Simulation summary

We ran r²SCAN+rVV10 on hexagonal GST225 (Ge2Sb2Te5) [P-3m1, no. 164] and found that its Cv (T = 50 K) is 125.1 J/(mol K), its Cv (T = 100 K) is 188.1 J/(mol K), its Cv (T = 200 K) is 214.2 J/(mol K), its Cv (T = 298 K) is 219.6 J/(mol K), its Cv (T = 600 K) is 223.2 J/(mol K) and its Cv (T = 1000 K) is 224.1 J/(mol K). In experiments on Ge2Sb2Te5 (phase not stated), the heat capacity is 220 J/(mol K). We ran DFT (r2SCAN) on CsNdP4O12 [P21] and found that its Cv (T = 50 K) is 70 J/(mol K), its Cv (T = 100 K) is 139 J/(mol K), its Cv (T = 200 K) is 230 J/(mol K), its Cv (T = 298 K) is 292 J/(mol K), its Cv (T = 600 K) is 383 J/(mol K) and its Cv (T = 1000 K) is 421 J/(mol K). When CrB-type zirconium monosilicide (ZrSi) is calculated with DFT (r2SCAN), the Cv (T = 50 K) is 5.6 J/(mol K), the Cv (T = 100 K) is 20.6 J/(mol K), the Cv (T = 200 K) is 37.6 J/(mol K), the Cv (T = 298 K) is 43.6 J/(mol K), the Cv (T = 600 K) is 48.2 J/(mol K) and the Cv (T = 1000 K) is 49.2 J/(mol K). When dolomite-type BaSnB2O6 is calculated with DFT (r2SCAN), the Cv (T = 50 K) is 33 J/(mol K), the Cv (T = 100 K) is 74 J/(mol K), the Cv (T = 200 K) is 128 J/(mol K), the Cv (T = 298 K) is 161 J/(mol K), the Cv (T = 600 K) is 212 J/(mol K) and the Cv (T = 1000 K) is 234 J/(mol K). When KAs4O6Br [P6/mmm, no. 191] is calculated with r²SCAN+rVV10, the Cv (T = 50 K) is 76 J/(mol K), the Cv (T = 100 K) is 137 J/(mol K), the Cv (T = 200 K) is 200 J/(mol K), the Cv (T = 298 K) is 238 J/(mol K), the Cv (T = 600 K) is 280 J/(mol K) and the Cv (T = 1000 K) is 292 J/(mol K). When AuGeP [C2] is calculated with DFT (r2SCAN), the Cv (T = 50 K) is 20.1 J/(mol K), the Cv (T = 100 K) is 40.2 J/(mol K), the Cv (T = 200 K) is 60.3 J/(mol K), the Cv (T = 298 K) is 67.2 J/(mol K), the Cv (T = 600 K) is 72.9 J/(mol K) and the Cv (T = 1000 K) is 74.1 J/(mol K). When NbBa3NaO6 [R-3c, no. 167] is calculated with DFT (r2SCAN), the Cv (T = 50 K) is 57 J/(mol K), the Cv (T = 100 K) is 126 J/(mol K), the Cv (T = 200 K) is 202 J/(mol K), the Cv (T = 298 K) is 235 J/(mol K), the Cv (T = 600 K) is 263 J/(mol K) and the Cv (T = 1000 K) is 271 J/(mol K). When BiAgF4 [P4/mmm, no. 123] is calculated with DFT (r2SCAN), the Cv (T = 50 K) is 45.0 J/(mol K), the Cv (T = 100 K) is 89.4 J/(mol K), the Cv (T = 200 K) is 127.2 J/(mol K), the Cv (T = 298 K) is 138.6 J/(mol K), the Cv (T = 600 K) is 146.4 J/(mol K) and the Cv (T = 1000 K) is 148.8 J/(mol K). We ran r²SCAN+rVV10 on Cs2SeCl6 [Fm-3m] and found that its Cv (T = 50 K) is 97.2 J/(mol K), its Cv (T = 100 K) is 162.9 J/(mol K), its Cv (T = 200 K) is 204.3 J/(mol K), its Cv (T = 298 K) is 214.2 J/(mol K), its Cv (T = 600 K) is 222.3 J/(mol K) and its Cv (T = 1000 K) is 223.2 J/(mol K). When V3GaCoSe8 [R3m, no. 160] is calculated with DFT (r2SCAN), the Cv (T = 50 K) is 84 J/(mol K), the Cv (T = 100 K) is 196 J/(mol K), the Cv (T = 200 K) is 280 J/(mol K), the Cv (T = 298 K) is 303 J/(mol K), the Cv (T = 600 K) is 318 J/(mol K) and the Cv (T = 1000 K) is 322 J/(mol K). When Ru2AlSr6O12 [C2/m, no. 12] is calculated with DFT (r2SCAN), the Cv (T = 50 K) is 74 J/(mol K), the Cv (T = 100 K) is 204 J/(mol K), the Cv (T = 200 K) is 359 J/(mol K), the Cv (T = 298 K) is 430 J/(mol K), the Cv (T = 600 K) is 496 J/(mol K) and the Cv (T = 1000 K) is 512 J/(mol K). When Bi2Pb2Se5 [P-3m1, no. 164] is calculated with r²SCAN+rVV10, the Cv (T = 50 K) is 127.8 J/(mol K), the Cv (T = 100 K) is 189.9 J/(mol K), the Cv (T = 200 K) is 215.1 J/(mol K), the Cv (T = 298 K) is 219.6 J/(mol K), the Cv (T = 600 K) is 223.2 J/(mol K) and the Cv (T = 1000 K) is 224.1 J/(mol K). We ran DFT (r2SCAN) on half-Heusler CuMgSb [F-43m, no. 216] and found that its Cv (T = 50 K) is 21.9 J/(mol K), its Cv (T = 100 K) is 49.2 J/(mol K), its Cv (T = 200 K) is 66.6 J/(mol K), its Cv (T = 298 K) is 70.8 J/(mol K), its Cv (T = 600 K) is 73.8 J/(mol K) and its Cv (T = 1000 K) is 74.4 J/(mol K). When C14H14MnN2O5S2 [C2/c] is calculated with r²SCAN+rVV10, the Cv (T = 50 K) is 87 J/(mol K), the Cv (T = 100 K) is 175 J/(mol K), the Cv (T = 200 K) is 293 J/(mol K), the Cv (T = 298 K) is 391 J/(mol K), the Cv (T = 600 K) is 616 J/(mol K) and the Cv (T = 1000 K) is 760 J/(mol K). When AlIn7As8 [F-43m, no. 216] is calculated with r²SCAN+rVV10, the Cv (T = 50 K) is 139 J/(mol K), the Cv (T = 100 K) is 261 J/(mol K), the Cv (T = 200 K) is 352 J/(mol K), the Cv (T = 298 K) is 376 J/(mol K), the Cv (T = 600 K) is 394 J/(mol K) and the Cv (T = 1000 K) is 397 J/(mol K). We ran r²SCAN+rVV10 on manganese monotelluride (MnTe) [F-43m, no. 216] and found that its Cv (T = 50 K) is 21.8 J/(mol K), its Cv (T = 100 K) is 36.6 J/(mol K), its Cv (T = 200 K) is 45.8 J/(mol K), its Cv (T = 298 K) is 48.0 J/(mol K), its Cv (T = 600 K) is 49.4 J/(mol K) and its Cv (T = 1000 K) is 49.8 J/(mol K). As measured, MnTe (P63/mmc) has a heat capacity of 18.38 cal/(mol K) (polycrystal, 304.5 K, near the magnetic heat capacity maximum, calorimetry). We ran DFT (r2SCAN) on cubic perovskite potassium zinc trifluoride (KZnF3) and found that its Cv (T = 50 K) is 27.0 J/(mol K), its Cv (T = 100 K) is 66.5 J/(mol K), its Cv (T = 200 K) is 100.5 J/(mol K), its Cv (T = 298 K) is 112.0 J/(mol K), its Cv (T = 600 K) is 121.5 J/(mol K) and its Cv (T = 1000 K) is 123.5 J/(mol K). When ZrGeSb [P4/nmm, no. 129] is calculated with DFT (r2SCAN), the Cv (T = 50 K) is 22.2 J/(mol K), the Cv (T = 100 K) is 51.0 J/(mol K), the Cv (T = 200 K) is 67.5 J/(mol K), the Cv (T = 298 K) is 71.4 J/(mol K), the Cv (T = 600 K) is 74.1 J/(mol K) and the Cv (T = 1000 K) is 74.4 J/(mol K). We ran DFT (r2SCAN) on Ac3O4I [P4/mmm, no. 123] and found that its Cv (T = 50 K) is 62.4 J/(mol K), its Cv (T = 100 K) is 106.4 J/(mol K), its Cv (T = 200 K) is 156.0 J/(mol K), its Cv (T = 298 K) is 176.0 J/(mol K), its Cv (T = 600 K) is 192.8 J/(mol K) and its Cv (T = 1000 K) is 196.8 J/(mol K). We ran DFT (r2SCAN) on SrGeN2 [C2/c, no. 15] and found that its Cv (T = 50 K) is 14.4 J/(mol K), its Cv (T = 100 K) is 35.2 J/(mol K), its Cv (T = 200 K) is 61.2 J/(mol K), its Cv (T = 298 K) is 76.0 J/(mol K), its Cv (T = 600 K) is 92.0 J/(mol K) and its Cv (T = 1000 K) is 96.8 J/(mol K). When SrC2O2N2 [R3c] is calculated with DFT (r2SCAN), the Cv (T = 50 K) is 21.7 J/(mol K), the Cv (T = 100 K) is 47.6 J/(mol K), the Cv (T = 200 K) is 76.3 J/(mol K), the Cv (T = 298 K) is 96.6 J/(mol K), the Cv (T = 600 K) is 136.5 J/(mol K) and the Cv (T = 1000 K) is 157.5 J/(mol K). We ran r²SCAN+U+rVV10 on CrRbCl3 [C2/c, no. 15] and found that its Cv (T = 50 K) is 51.0 J/(mol K), its Cv (T = 100 K) is 87.0 J/(mol K), its Cv (T = 200 K) is 111.5 J/(mol K), its Cv (T = 298 K) is 118.0 J/(mol K), its Cv (T = 600 K) is 123.0 J/(mol K) and its Cv (T = 1000 K) is 124.0 J/(mol K). In the lab, CrRbCl3 (phase not stated) shows a heat capacity of 131.1 J/(mol K) (298 K, adiabatic calorimetry). We ran r²SCAN+rVV10 on AlPSe4 [I222, no. 23] and found that its Cv (T = 50 K) is 53.4 J/(mol K), its Cv (T = 100 K) is 85.8 J/(mol K), its Cv (T = 200 K) is 120.0 J/(mol K), its Cv (T = 298 K) is 133.8 J/(mol K), its Cv (T = 600 K) is 145.2 J/(mol K) and its Cv (T = 1000 K) is 148.2 J/(mol K). We ran r²SCAN+U on WCr2Ba3O9 [P63/mmc, no. 194] and found that its Cv (T = 50 K) is 54 J/(mol K), its Cv (T = 100 K) is 130 J/(mol K), its Cv (T = 200 K) is 238 J/(mol K), its Cv (T = 298 K) is 296 J/(mol K), its Cv (T = 600 K) is 350 J/(mol K) and its Cv (T = 1000 K) is 364 J/(mol K). We ran DFT (r2SCAN) on MgBiIO6 [P312, no. 149] and found that its Cv (T = 50 K) is 29.7 J/(mol K), its Cv (T = 100 K) is 67.5 J/(mol K), its Cv (T = 200 K) is 130.5 J/(mol K), its Cv (T = 298 K) is 167.4 J/(mol K), its Cv (T = 600 K) is 207.0 J/(mol K) and its Cv (T = 1000 K) is 217.8 J/(mol K). We ran r²SCAN+rVV10 on HgMgTe2 [R3m, no. 160] and found that its Cv (T = 50 K) is 49.6 J/(mol K), its Cv (T = 100 K) is 75.2 J/(mol K), its Cv (T = 200 K) is 91.6 J/(mol K), its Cv (T = 298 K) is 96.0 J/(mol K), its Cv (T = 600 K) is 98.8 J/(mol K) and its Cv (T = 1000 K) is 99.6 J/(mol K). When Sr5Ga2N4 [Cmce] is calculated with DFT (r2SCAN), the Cv (T = 50 K) is 73 J/(mol K), the Cv (T = 100 K) is 147 J/(mol K), the Cv (T = 200 K) is 217 J/(mol K), the Cv (T = 298 K) is 244 J/(mol K), the Cv (T = 600 K) is 266 J/(mol K) and the Cv (T = 1000 K) is 272 J/(mol K). When Mn3PSe8 [R-3m, no. 166] is calculated with r²SCAN+rVV10, the Cv (T = 50 K) is 77 J/(mol K), the Cv (T = 100 K) is 181 J/(mol K), the Cv (T = 200 K) is 258 J/(mol K), the Cv (T = 298 K) is 280 J/(mol K), the Cv (T = 600 K) is 294 J/(mol K) and the Cv (T = 1000 K) is 298 J/(mol K). When ErPt2Si2 [P4/nmm] is calculated with DFT (r2SCAN), the Cv (T = 50 K) is 44.5 J/(mol K), the Cv (T = 100 K) is 75.0 J/(mol K), the Cv (T = 200 K) is 104.0 J/(mol K), the Cv (T = 298 K) is 114.0 J/(mol K), the Cv (T = 600 K) is 122.0 J/(mol K) and the Cv (T = 1000 K) is 123.5 J/(mol K). When SnHfCa2N4 [P2/m, no. 10] is calculated with DFT (r2SCAN), the Cv (T = 50 K) is 22.4 J/(mol K), the Cv (T = 100 K) is 64.8 J/(mol K), the Cv (T = 200 K) is 128.8 J/(mol K), the Cv (T = 298 K) is 159.2 J/(mol K), the Cv (T = 600 K) is 188.0 J/(mol K) and the Cv (T = 1000 K) is 195.2 J/(mol K). We ran DFT (r2SCAN) on SnCaS3 [R-3, no. 148] and found that its Cv (T = 50 K) is 28.0 J/(mol K), its Cv (T = 100 K) is 68.0 J/(mol K), its Cv (T = 200 K) is 103.5 J/(mol K), its Cv (T = 298 K) is 114.5 J/(mol K), its Cv (T = 600 K) is 122.0 J/(mol K) and its Cv (T = 1000 K) is 123.5 J/(mol K). We ran r²SCAN+rVV10 on silicon monotelluride (SiTe) [Cmc21, no. 36] and found that its Cv (T = 50 K) is 18.0 J/(mol K), its Cv (T = 100 K) is 28.0 J/(mol K), its Cv (T = 200 K) is 39.6 J/(mol K), its Cv (T = 298 K) is 44.4 J/(mol K), its Cv (T = 600 K) is 48.4 J/(mol K) and its Cv (T = 1000 K) is 49.4 J/(mol K).